| Crystal | Symmetry | Functional | Result |
|---|---|---|---|
| Al1 Ga1 S1 Se2 | Cc | LDA | unit cell volume 520.1 Å³; number of formula units Z 4 |
| Be1 Bi2 Cs1 K3 | R3m | r2SCAN | unit cell volume (hexagonal axes) 946.6 Å³; number of formula units Z 3; volume per atom 45.08 Å³ |
| Ca2 Ir1 N1 | Cmcm | LDA | unit cell volume (Z = 4) 285.0 Å³ |
| CdSiS3 | R-3 | HSE06+D3 | unit cell volume (hexagonal axes) 558.6 Å³; number of atoms in the cell 30 |
| NaAlH4 | Cmcm | MS1 | unit cell volume 314.1 Å³; number of formula units Z 4 |
| Al2 Ga2 S7 Sr1 | P-1 | SevenNet-l3i5 (machine-learned potential) | unit cell volume 599.9 Å³; number of formula units Z 2 |
| B2 Pt1 Rh1 | F222 | r2SCAN | unit cell volume (16 atoms) 214.0 Å³ |
| Ge1 N2 Sr1 | P2_12_12_1 | r2SCAN | unit cell volume 228.8 Å³; number of formula units Z 4 |
| Br3 F3 K2 S1 | Fmm2 | HSE06 | unit cell volume (36 atoms) 990.7 Å³; volume per atom 27.52 Å³ |
| 4H-GeC | - | PBEsol | unit cell volume (Z = 4) 94.97 Å³ |
| ordered La2NBr0.5Cl0.5 | P-6m2 | r2SCAN | unit cell volume 181.8 Å³; number of atoms in the cell 8; volume per atom 22.72 Å³ |
| B3 W2 | Cmcm | r²SCAN+rVV10 | unit cell volume (Z = 4) 186.7 Å³ |
| Mo1 Nb2 Si2 | P4/mbm | PET-OMat-S (machine-learned potential) | unit cell volume (Z = 2) 155.5 Å³ |
| Ge6 Pt7 Zr4 | Im-3m | r2SCAN | unit cell volume 575.2 Å³; number of formula units Z 2 |
| Ti2WNi | Fm-3m | TM | unit cell volume (Z = 4) 231.4 Å³ |
| O2 V1 | Fm-3m | r2SCAN | unit cell volume 105.0 Å³; number of atoms in the cell 12; volume per atom 8.752 Å³ |
| C2 Ca1 O4 | C2/m | r2SCAN | unit cell volume 437.4 Å³; number of atoms in the cell 28 |
| Cl4 Co4 O1 S3 | P3m1 | BEEF-vdW | unit cell volume 217.4 Å³; number of atoms in the cell 12; volume per atom 18.12 Å³ |
| Pb4 S4 Se1 Sn1 | R3m | r2SCAN | unit cell volume (hexagonal axes) 803.3 Å³; number of atoms in the cell 30 |
| Au1 Ba1 La2 | P4mm | optPBE-vdW | unit cell volume (4 atoms) 144.7 Å³; volume per atom 36.17 Å³ |
| Li5 O5 Sb1 | C2/m | r2SCAN | unit cell volume (Z = 2) 212.5 Å³; volume per atom 9.660 Å³ |
| ordered ZrS1.5Te0.5 | Pm | r²SCAN+D3(BJ) | unit cell volume (6 atoms) 152.0 Å³ |
| Pt1 Ta1 | Pmma | r2SCAN | unit cell volume 64.76 Å³; number of atoms in the cell 4; volume per atom 16.19 Å³ |
| Al2 S4 Sr1 | I422 | r²SCAN+D3(BJ) | unit cell volume 323.5 Å³; number of formula units Z 2; volume per atom 23.10 Å³ |